Task: estimate the r2SCAN result for ScCo16Si15 (R3).
Answer: volume of the unit cell (hexagonal axes, 96 atoms) 1039 Å³

Task: estimate the CHGNet 0.3.0 (machine-learned potential) result for Fe3TlTe3 (#176).
Answer: volume of the conventional unit cell (14 atoms) 335.0 Å³